Calculated properties

NbCu2CsTe4 (Pma2)
functional: r²SCAN+rVV10
magnetic moment per atom: 0.00 μB/atom

Bi2BaO6 (P-31m)
functional: DFT-HSE06
calculated lowest direct bandgap: 2.86 eV
experiment: band gap 1.93 eV (PbSb2O6 type)